{"formula": "monoclinic AlGa3NPSb2", "sg": "Pm", "xc": "DFT-r2SCAN", "mean bond length at the Sb site for 4-fold coordination [angstrom]": 2.619, "mean bond length at the P site for 4-fold coordination [angstrom]": 2.369}